{"formula": "MgLaPd2Ga", "sg": "I-4m2", "xc": "LDA", "cell volume V (10 atoms) [Å³]": 193.4}
{"formula": "Co5Ge3", "sg": "Cmmm", "xc": "r²SCAN", "cell volume V [Å³]": 184.6, "number of formula units Z": 2}
{"formula": "AlTi2BiO6", "sg": "I4mm", "xc": "r²SCAN", "cell volume V [Å³]": 270.6, "number of formula units Z": 2}
{"formula": "In3BNAs3", "sg": "R3m", "xc": "GGA-PBEsol", "cell volume V (hexagonal axes) [Å³]": 541.8, "number of atoms in the cell": 24, "volume per atom [Å³]": 22.57}
{"formula": "Ca4Co13B4", "sg": "Cmmm", "xc": "GGA-PBE", "cell volume V [Å³]": 575.8, "number of formula units Z": 2, "volume per atom [Å³]": 13.71}
{"formula": "In2HfI2Cl4", "sg": "C2/m", "xc": "r²SCAN+rVV10", "cell volume V (Z = 2) [Å³]": 592.2}
{"formula": "LiCaBi", "sg": "Pnma", "xc": "r²SCAN", "cell volume V (12 atoms) [Å³]": 312.4}
{"formula": "scandium(III) oxide", "sg": "R-3c", "xc": "SevenNet-0 (machine-learned potential)", "cell volume V (hexagonal axes, 30 atoms) [Å³]": 358.4}
{"formula": "C8H18S2Te", "sg": "C2/c", "xc": "r²SCAN+rVV10", "cell volume V [Å³]": 1159, "number of atoms in the cell": 116, "volume per atom [Å³]": 9.990}
{"formula": "Au3AgCu2", "sg": "P4/mmm", "xc": "EAM (force field)", "cell volume V [Å³]": 91.31, "number of formula units Z": 1}
{"formula": "NaScCdCl6", "sg": "P3", "xc": "GGA-PBEsol", "cell volume V (Z = 1) [Å³]": 189.4}
{"formula": "CoPt3Ni2", "sg": "C2/m", "xc": "SevenNet-l3i5 (machine-learned potential)", "cell volume V (Z = 2) [Å³]": 163.0, "volume per atom [Å³]": 13.58}
{"formula": "YbPdAl", "sg": "Pnma", "xc": "r²SCAN", "cell volume V [Å³]": 235.3, "number of formula units Z": 4}
{"formula": "InAlPAs", "sg": "Pmm2", "xc": "PET-OMat-S (machine-learned potential)", "cell volume V (4 atoms) [Å³]": 99.29}
{"formula": "CaGa(HPO4)(PO4)·2H2O", "sg": "P2_1", "xc": "r²SCAN+rVV10", "cell volume V [Å³]": 410.0, "number of formula units Z": 2, "volume per atom [Å³]": 10.79}
{"formula": "Co16PtSi15", "sg": "Fm-3m", "xc": "r²SCAN", "cell volume V (128 atoms) [Å³]": 1366}
{"formula": "SrCaAu2Ag2", "sg": "C2/m", "xc": "PET-OMat-S (machine-learned potential)", "cell volume V (12 atoms) [Å³]": 300.5}
{"formula": "Hg5ZnS4TeSe", "sg": "Pm", "xc": "GGA-PBEsol", "cell volume V [Å³]": 315.7, "number of formula units Z": 1, "volume per atom [Å³]": 26.31}
{"formula": "HfZr2Au", "sg": "P4/mmm", "xc": "LDA", "cell volume V (Z = 1) [Å³]": 79.96, "volume per atom [Å³]": 19.99}
{"formula": "TiCrRu4Ir2", "sg": "Cmmm", "xc": "rMS-RPBEl", "cell volume V [Å³]": 218.1, "number of formula units Z": 2}
{"formula": "Cs3VTe2S2", "sg": "Fmm2", "xc": "r²SCAN+rVV10", "cell volume V [Å³]": 1306, "number of atoms in the cell": 32}
{"formula": "Mg4ZnCdS6", "sg": "C2/m", "xc": "GGA-PBEsol", "cell volume V (24 atoms) [Å³]": 421.3, "volume per atom [Å³]": 17.55}
{"formula": "In8PAs4Sb3", "sg": "R3m", "xc": "r²SCAN", "cell volume V (hexagonal axes) [Å³]": 1470, "number of atoms in the cell": 48}
{"formula": "Ta2Nb2V2C5N", "sg": "Pm", "xc": "PET-OMat-S (machine-learned potential)", "cell volume V [Å³]": 135.9, "number of formula units Z": 1, "volume per atom [Å³]": 11.33}